crystal & symmetry & theory & result \\
\hline
VMoAs$_2$ & Pmc2$_1$ & r2SCAN meta-GGA & log moment slope with log volume 4.31; hydrostatic bulk modulus 128 GPa \\
Mg$_4$Pt$_{15}$Sb & P4/mmm & r2SCAN meta-GGA & volume 15.4 Å³ per atom \\